First-principles data

crystal; space group; functional; remark; result
Au1 Li2; Pnma; DFT (r2SCAN); doubtful; "volume of the conventional unit cell 179.7 Å³; number of formula units Z 4"
Cs5OBrCl2; Immm; r2SCAN+rVV10; -; "unit cell volume 726.8 Å³; number of formula units Z 2; volume per atom 40.38 Å³"
cubic Laves phase CaIr₂; -; PET-OMat-S (machine-learned potential); -; "volume of the conventional unit cell (24 atoms) 435.0 Å³; volume per atom 18.12 Å³"
Mn2RhIn; F-43m; hybrid DFT (HSE06); not the ground state; "unit-cell volume (Z = 4) 261.4 Å³; volume per atom 16.34 Å³"
Be1 Mg1 O4 Si1; I4̄; DFT (PBE); -; "unit cell volume 147.3 Å³; number of formula units Z 2; volume per atom 10.52 Å³"
Ba6 Bi1 Cd1 Sb1; P6̄; SevenNet-0 (machine-learned potential); -; "unit cell volume 403.2 Å³; number of atoms in the cell 9"
TlMoF4; I41md; r2SCAN+U; -; "unit cell volume 426.5 Å³; number of atoms in the cell 24"
tetragonal ZrO₂; -; DFT (r2SCAN); -; "unit cell volume (6 atoms) 67.81 Å³; volume per atom 11.30 Å³"
Sr1 Te4 Y2; P2/m; hybrid DFT (HSE06); -; "unit cell volume (7 atoms) 258.3 Å³; volume per atom 36.91 Å³"
YZnSn2; P4/nmm; DFT (r2SCAN); -; "cell volume V 186.1 Å³; number of atoms in the cell 8; volume per atom 23.26 Å³"
Al1 Ga1 P1 Sb1; P3m1; CHGNet 0.3.0 (machine-learned potential); -; "volume of the conventional unit cell 98.19 Å³; number of formula units Z 1"
Al2 Ca2 Ga1; C2/m; PET-OMat-S (machine-learned potential); -; "conventional cell volume (20 atoms) 488.6 Å³; volume per atom 24.43 Å³"